Gd5Lu3O12 in #24 / r2SCAN and HSE06 / highest thickness-shear piezoelectric coupling K²: 0.0 % / maximum e_31,f of a clamped film: 0.03 C m⁻² / maximum energy harvesting figure of merit: 0.01 GPa
MgO6W2 in #31 / r2SCAN+U and HSE06 / highest thickness-shear piezoelectric coupling K²: 10.4 % / maximum e_31,f of a clamped film: 3.40 C m⁻² / maximum energy harvesting figure of merit: 38.3 GPa
In2S5Zn2 in #186 / r2SCAN+rVV10 and r2SCAN / highest thickness-shear piezoelectric coupling K²: 3.2 % / maximum e_31,f of a clamped film: 0.27 C m⁻² / maximum energy harvesting figure of merit: 0.58 GPa
ordered Mg0.5Cd0.5Se in #115 / r2SCAN+rVV10 and r2SCAN / highest thickness-shear piezoelectric coupling K²: 3.3 % / maximum e_31,f of a clamped film: 0.26 C m⁻² / maximum energy harvesting figure of merit: 1.0 GPa
La2Al2GeS8 in Cmc21 / r2SCAN meta-GGA / highest thickness-shear piezoelectric coupling K²: 3.6 % / maximum e_31,f of a clamped film: 0.34 C m⁻² / maximum energy harvesting figure of merit: 0.9 GPa
Be2MgS3 in #9 / r2SCAN meta-GGA / highest thickness-shear piezoelectric coupling K²: 0.3 % / maximum e_31,f of a clamped film: 0.14 C m⁻² / maximum energy harvesting figure of merit: 0.3 GPa
half-Heusler GdNiSb / r2SCAN and HSE06 / highest thickness-shear piezoelectric coupling K²: 1.8 % / maximum e_31,f of a clamped film: 0.47 C m⁻² / maximum energy harvesting figure of merit: 1.4 GPa
CCdFKO3 in #188 / r2SCAN meta-GGA / highest thickness-shear piezoelectric coupling K²: 1.5 % / maximum e_31,f of a clamped film: 0.23 C m⁻² / maximum energy harvesting figure of merit: 0.67 GPa
BaGa2O3S in #44 / r2SCAN meta-GGA / highest thickness-shear piezoelectric coupling K²: 1.3 % / maximum e_31,f of a clamped film: 0.41 C m⁻² / maximum energy harvesting figure of merit: 2.3 GPa
BaGeHgSe4 in #40 / r2SCAN+rVV10 and r2SCAN / highest thickness-shear piezoelectric coupling K²: 2.0 % / maximum e_31,f of a clamped film: 0.18 C m⁻² / maximum energy harvesting figure of merit: 0.29 GPa
AgPSe2 in #19 / r2SCAN+rVV10 and r2SCAN / highest thickness-shear piezoelectric coupling K²: 0.3 % / maximum e_31,f of a clamped film: 0.04 C m⁻² / maximum energy harvesting figure of merit: 0.03 GPa
Al7N8Y in #8 / r2SCAN meta-GGA / highest thickness-shear piezoelectric coupling K²: 11.4 % / maximum e_31,f of a clamped film: 1.28 C m⁻² / maximum energy harvesting figure of merit: 16.6 GPa